Calculated properties

triclinic ZrFeF6 (P-1) by r2SCAN+U => volume 16 A^3/atom
NiGe2 (Fm-3m) by PET-OMat-S (machine-learned potential) => volume 16 A^3/atom